Simulation summary

formula	space group	theory	result
PdTa6W	#139	SevenNet-0 (machine-learned potential)	volume of the unit cell (16 atoms) 281.0 Å³; volume per atom 17.56 Å³
Ag5AsBa2SSe5	#8	r²SCAN+rVV10	unit cell volume 681.5 Å³; number of atoms in the cell 28
CdO2Zn	#156	r²SCAN	volume of the unit cell 55.65 Å³; number of formula units Z 1
Ga2O3	Pbcn	PET-OMat-S+D3(BJ) (machine-learned potential)	cell volume V 193.3 Å³; number of atoms in the cell 20; volume per atom 9.667 Å³